Calculated properties

Task: estimate the DFT-r2SCAN result for Sn<sub>2</sub>Ga<sub>3</sub>Co<sub>5</sub> (#63).
Answer: average volume per atom 14 Å³/atom

Q: What does DFT-r2SCAN give for Si<sub>4</sub>C<sub>4</sub>HF (#156)?
A: The shear modulus G is 61.4 GPa and the Young's modulus (Y) is 150 GPa.

Q: What does DFT-PBEsol give for Mo<sub>2</sub>ZnCaO<sub>8</sub> (#82)?
A: The effective mass of electrons is 1.17 m0.

Task: estimate the DFT-r2SCAN result for AlV<sub>2</sub>Sb<sub>3</sub> (#115).
Answer: resistivity × MFP, worst axis 96.4 ×10⁻¹⁶ Ω m²

Q: What does r2SCAN+rVV10 give for Ca<sub>6</sub>TeS<sub>4</sub> (#63)?
A: The cohesion energy is 4.63 eV/atom, the density is 2.96 g/cm^3 and the heat of formation with spin-orbit effects included is -2.072 eV/atom.

Q: What does DFT-r2SCAN give for IrSr<sub>2</sub>Si<sub>3</sub> (#69)?
A: The real part ε<sub>1</sub> of the complex permittivity for 633 nm light is -1.2 and the imaginary part of the relative permittivity at 633 nm is 7.9.

Task: estimate the DFT-HSE06 result for a vacancy of F next to a vacancy of F in CaF2 (Fm-3m).
Answer: complex binding energy (isolated defects minus complex) for V<sub>F</sub><sup>•</sup> + V<sub>F</sub><sup>•</sup> -> (V<sub>F</sub>–V<sub>F</sub>)<sup>••</sup> -0.88 eV, complex binding energy (isolated defects minus complex) for V<sub>F</sub><sup>×</sup> + V<sub>F</sub><sup>•</sup> -> (V<sub>F</sub>–V<sub>F</sub>)<sup>•</sup> 0.25 eV, complex binding energy (isolated defects minus complex) for V<sub>F</sub><sup>×</sup> + V<sub>F</sub><sup>×</sup> -> (V<sub>F</sub>–V<sub>F</sub>)<sup>×</sup> 0.42 eV and complex binding energy (isolated defects minus complex) for V<sub>F</sub>′ + V<sub>F</sub><sup>×</sup> -> (V<sub>F</sub>–V<sub>F</sub>)′ 0.44 eV

Q: What does HSE06+SOC give for positive charge carriers (holes) in CuCaSF (#129)?
A: The thermopower at 600 K for a doping level of 1e+18 cm⁻³ is 727 μV K⁻¹, the thermopower at 600 K for a doping level of 1e+19 cm⁻³ is 529 μV K⁻¹, the thermopower at 600 K for a doping level of 1e+20 cm⁻³ is 330 μV K⁻¹ and the thermopower at 600 K for a doping level of 1e+21 cm⁻³ is 133 μV K⁻¹.

Q: What does DFT-r2SCAN give for AuRhLa<sub>2</sub> (#38)?
A: The ε<sub>2</sub> at 3 eV excluding the intraband (Drude) term is 12 and the ε<sub>2</sub> at 5 eV excluding the intraband (Drude) term is 6.9.

Q: What does DFT-r2SCAN give for Er<sub>3</sub>HoLi<sub>4</sub>S<sub>8</sub> (#166)?
A: The effective hole mass parallel to the ab plane is 2.1 m0 and the hole effective mass along the c axis is 0.45 m0.

Q: What does r2SCAN+rVV10 give for cubic VN(100)/rhombohedral LiCoO2(10-14) (remark: this method failed a lab check: work of separation)?
A: The work of interfacial separation is 2.61 J/m2.

Task: estimate the r2SCAN+U result for CoBa<sub>3</sub>Sb<sub>2</sub>O<sub>9</sub> (#164).
Answer: mean phonon frequency 294 cm^-1, θ<sub>D</sub> (from mean phonon frequency) 564 K, widest phononic band gap 31 cm^-1, zero-point energy 54.6 meV atom⁻¹ and specific heat at constant volume at 298 K 0.359 kJ/(kg K)

Task: estimate the DFT-r2SCAN result for SrRh6SiAs3 (P-6m2).
Answer: Eliashberg coupling constant λ 0.37, relative contribution of the three lowest phonon branches to λ 13 %, critical temperature for superconductivity 0.16 K, anisotropic superconducting transition temperature 0.20 K, superconducting transition temperature from the McMillan formula 0.18 K and Allen–Dynes T<sub>c</sub> 0.18 K

Q: What does DFT-HSE06 give for the Cs 3d5/2 core level of CsH2PO2 (Pnma)?
A: The BE relative to the VBM is 717.90 eV.

Task: estimate the DFT-HSE06 result for positive charge carriers (holes) in PdNdKO<sub>3</sub> (#12).
Answer: thermopower at 300 K for a doping level of 1e+18 cm⁻³ 726 μV K⁻¹, thermopower at 300 K for a doping level of 1e+19 cm⁻³ 527 μV K⁻¹, thermopower at 300 K for a doping level of 1e+20 cm⁻³ 329 μV K⁻¹ and thermopower at 300 K for a doping level of 1e+21 cm⁻³ 133 μV K⁻¹

Q: What does DFT-r2SCAN give for Al(SO4)F (C2/c) (at 600 K)?
A: The phonon thermal conductivity in the a direction inside one 100 nm grain is 3.2 W/m·K, the grain-interior phonon thermal conductivity parallel to b at 100 nm grain size is 3.0 W/m·K and the κ<sub>L</sub> along c in a single 100 nm grain is 3.7 W/m·K.

Q: What does DFT-r2SCAN give for Pd<sub>9</sub>Mg<sub>2</sub>Te (#123)?
A: The absorption cross section per unit volume of a small sphere in water from 400 to 700 nm is 15 μm²/μm³ and the absorption cross section per unit volume of a small sphere in water from 700 to 1350 nm is 4.5 μm²/μm³.

Task: estimate the r2SCAN+rVV10 result for YLa<sub>2</sub>Ca<sub>3</sub>Te<sub>6</sub> (#12).
Answer: 5p orbital population per Te atom (occupied states) 4.9 and DOS-weighted average of E − E<sub>F</sub> over occupied Te 5p states -3.98 eV

Task: estimate the DFT-r2SCAN result for ZrBaTeO<sub>6</sub> (#163).
Answer: bulk modulus divided by modulus of rigidity 2.35, longitudinal sound velocity 5.21 km/s, transverse wave speed c<sub>T</sub> 2.72 km/s, Debye sound velocity v<sub>D</sub> 3.04 km/s, Debye temperature 358 K and κ<sub>L</sub>,min 0.92 W/m·K

Task: estimate the DFT-PBEsol result for IrTi (#65).
Answer: lowest zone-center optical phonon frequency (negative if imaginary) 101.1 cm^-1

Task: estimate the r2SCAN+rVV10 result for AuBa<sub>3</sub>O (#12).
Answer: absorption cross section per unit volume of a small sphere in water from 400 to 700 nm 39 μm²/μm³ and absorption cross section per unit volume of a small sphere in water from 700 to 1350 nm 12 μm²/μm³

Task: estimate the rVV10 result for SrPbCu2O2S2 (P3m1).
Answer: elastic tensor component C<sub>33</sub> 82.20 GPa, elastic tensor component C<sub>44</sub> 22.84 GPa and VRH Poisson's ratio 0.353

Q: What does DFT-r2SCAN give for a neutral Sr vacancy in Sr5Nb4O15 (P-3c1) (site 4d at 1/3 2/3 0.03, Sr-rich)?
A: The total magnetic moment change ΔM is 0.0 μ_B.

Task: estimate the DFT-HSE06 result for BeZn<sub>3</sub>Se<sub>4</sub> (#215).
Answer: calculated direct band gap 2.93 eV, calculated band-gap energy (incl. SOC) 2.79 eV, density 5.03 g/cm^3 and energy relative to competing phases 21 meV atom⁻¹